DFT results

compound; symmetry; theory; result
Ba3AsPO8; R3m; PET-OMat-S (machine-learned potential); cell volume (hexagonal axes, 39 atoms) 623.2 Å³
BaAgO2; P4/mmm; DFT (LDA); unit cell volume (Z = 1) 62.90 Å³
C54 TiGe₂; #70; DFT-PBEsol; "unit-cell volume (24 atoms) 371.6 Å³; volume per atom 15.48 Å³"
CoMnCSe; #31; MACE-MPA-0 (machine-learned potential); "cell volume V 98.69 Å³; number of atoms in the cell 8"
Cd₄SSeTe₂; #38; Stillinger-Weber (force field); "conventional cell volume 478.9 Å³; number of formula units Z 2"
Ta₄C₂Se₃S; #6; r2SCAN+D3(BJ); "unit-cell volume 169.4 Å³; number of formula units Z 1; volume per atom 16.94 Å³"
In2Al; P4/mmm; AM05; "volume of the conventional unit cell 70.42 Å³; number of atoms in the cell 3"
CrNi₂Rh; #25; DFT-r2SCAN; unit cell volume (4 atoms) 47.60 Å³
fluorite-type SrCl2; Fm-3m; MACE-MPA-0 (a learned potential that was trained on PBE), at its own relaxed structure and not DFT's; "conventional cell volume 347.3 Å³; number of formula units Z 4"
InGaSe₂; #160; SevenNet-0+D3(BJ) (machine-learned potential); "cell volume V (hexagonal axes) 327.2 Å³; number of formula units Z 3; volume per atom 27.27 Å³"
CoNi₂Al₄; #12; DFT-PBEsol; "volume of the unit cell 170.7 Å³; number of formula units Z 2"
Ta₃Co₂WMo₃; #146; DFT-PBE; "cell volume (hexagonal axes) 423.0 Å³; number of formula units Z 3"